Crystal; Symmetry; Method; Result
F1 Li1; I4/mmm, no. 139; r2SCAN+D3(BJ); volume of the unit cell (8 atoms) 76.47 Å³
ordered W0.75Mo0.25TiSi2; Pm, no. 6; DFT (LDA); volume of the unit cell (16 atoms) 222.3 Å³
Hf1 In1 Pt9 Ti1; I4/mmm, no. 139; DFT-PBEsol; volume of the unit cell (Z = 4) 743.6 Å³
Ga1 Ni3 Ru1 Y4; Cm, no. 8; DFT-PBEsol; volume of the unit cell (Z = 2) 340.9 Å³